{"formula": "ZrSeS", "sg": "P-4m2", "xc": "SevenNet-l3i5 (machine-learned potential)", "unit cell volume (24 atoms) [Å³]": 610.0}
{"formula": "Tm2W3O12", "sg": "Pba2", "xc": "r²SCANh", "unit cell volume (68 atoms) [Å³]": 1096, "volume per atom [Å³]": 16.12}
{"formula": "Zr6AlC4", "sg": "Cmcm", "xc": "r2SCAN meta-GGA", "unit cell volume (Z = 4) [Å³]": 677.2, "volume per atom [Å³]": 15.39}
{"formula": "Ca2MgSi3", "sg": "R-3m", "xc": "vdW-DF3-opt1", "unit cell volume (hexagonal axes, 18 atoms) [Å³]": 352.3}
{"formula": "HfCrGe", "sg": "P-62m", "xc": "DFT (PBE)", "unit cell volume (Z = 3) [Å³]": 146.8}
{"formula": "Cs3ThPu2Se6", "sg": "C2/m", "xc": "r²SCAN+rVV10", "unit cell volume (24 atoms) [Å³]": 820.6, "volume per atom [Å³]": 34.19}
{"formula": "PbBi2O4", "sg": "P2", "xc": "optB86b-vdW", "unit cell volume [Å³]": 1020, "number of atoms in the cell": 56}
{"formula": "VClF2", "sg": "Cc", "xc": "r²SCAN+U", "unit cell volume (16 atoms) [Å³]": 260.3}
{"formula": "Sr2ZrSnO6", "sg": "P4/mmm", "xc": "MACE-MPA-0 (machine-learned potential)", "unit cell volume (Z = 1) [Å³]": 143.2}
{"formula": "TaTiO4", "sg": "Cmmm", "xc": "DFT (PBEsol)", "unit cell volume [Å³]": 133.3, "number of atoms in the cell": 12}
{"formula": "TiFe2GaC2", "sg": "P63/mmc", "xc": "DFT (PBEsol)", "unit cell volume (12 atoms) [Å³]": 122.2, "volume per atom [Å³]": 10.18}
{"formula": "Fe3Co2Ni", "sg": "P4/mmm", "xc": "EAM (force field)", "unit cell volume (Z = 1) [Å³]": 68.55}
{"formula": "PbBiSe2F", "sg": "P4/nmm", "xc": "DFT (PBEsol)", "unit cell volume (Z = 2) [Å³]": 244.3}
{"formula": "InGa2As3", "sg": "Cm", "xc": "DFT (PBEsol)", "unit cell volume (24 atoms) [Å³]": 587.2}
{"formula": "M-type hexaferrite BaFe12O19", "xc": "HSEsol", "unit cell volume [Å³]": 677.8, "number of atoms in the cell": 64}
{"formula": "V3C", "sg": "Pnma", "xc": "SevenNet-l3i5 (machine-learned potential)", "unit cell volume [Å³]": 174.8, "number of formula units Z": 4}
{"formula": "SnW3(PO4)6", "sg": "P1", "xc": "r²SCAN+U", "unit cell volume (34 atoms) [Å³]": 473.6}
{"formula": "Zn9Be2Mn2As2Te10", "sg": "P3m1", "xc": "r²SCAN+rVV10", "unit cell volume (Z = 1) [Å³]": 639.8, "volume per atom [Å³]": 25.59}
{"formula": "MnIr2", "sg": "C2/m", "xc": "MACE-MPA-0 (machine-learned potential)", "remark": "not the ground state", "unit cell volume [Å³]": 164.4, "number of atoms in the cell": 12, "volume per atom [Å³]": 13.70}
{"formula": "Sr4ZnCdGe4O2S12", "sg": "P-4", "xc": "r²SCAN+rVV10", "unit cell volume [Å³]": 558.4, "number of formula units Z": 1}
{"formula": "Au2CdSiTe4", "sg": "I-42m", "xc": "optB88-vdW", "unit cell volume (Z = 2) [Å³]": 518.2}
{"formula": "ikunolite (Bi4S3)", "xc": "DFT (PBEsol)", "unit cell volume (hexagonal axes, Z = 3) [Å³]": 574.6}
{"formula": "Bi2MgInO6", "sg": "R3", "xc": "r2SCAN meta-GGA", "unit cell volume (hexagonal axes) [Å³]": 405.0, "number of atoms in the cell": 30}
{"formula": "TlAgMnSnI6", "sg": "R3", "xc": "optPBE-vdW", "unit cell volume (hexagonal axes) [Å³]": 1158, "number of atoms in the cell": 30}
{"formula": "LiAl5S8", "sg": "F-43m", "xc": "r2SCAN meta-GGA", "unit cell volume [Å³]": 1002, "number of atoms in the cell": 56}
{"formula": "Cs2CdGeTe4", "sg": "I-42m", "xc": "DFT (PBEsol)", "unit cell volume [Å³]": 591.0, "number of formula units Z": 2, "volume per atom [Å³]": 36.94}
{"formula": "Cs3HgBr5", "sg": "I4/mcm", "xc": "r²SCAN+rVV10", "unit cell volume [Å³]": 1405, "number of formula units Z": 4}
{"formula": "Mg2Be3STe4", "sg": "R3m", "xc": "r²SCAN+SOC", "unit cell volume (hexagonal axes) [Å³]": 751.6, "number of atoms in the cell": 30, "volume per atom [Å³]": 25.05}
{"formula": "Sr2RhH6", "sg": "Fm-3m", "xc": "r2SCAN meta-GGA", "unit cell volume (36 atoms) [Å³]": 437.8}
{"formula": "Zr2CS MAX phase", "sg": "P63/mmc", "xc": "DFT (PBE)", "unit cell volume (Z = 2) [Å³]": 123.9}
{"formula": "Hf2O", "sg": "P42/mnm", "xc": "MACE-MPA-0 (machine-learned potential)", "unit cell volume (6 atoms) [Å³]": 92.33, "volume per atom [Å³]": 15.39}
{"formula": "hcp Ru", "sg": "P63/mmc", "xc": "DFT (PBE)", "unit cell volume (2 atoms) [Å³]": 27.56}